DFT results

compound; space group; functional; result
WMnFeGa; #93; PBEsol; "volume of the conventional unit cell 197.4 Å³; number of atoms in the cell 16"
KAlTe2; P21/c; r2SCAN+rVV10; volume of the conventional unit cell (Z = 4) 536.8 Å³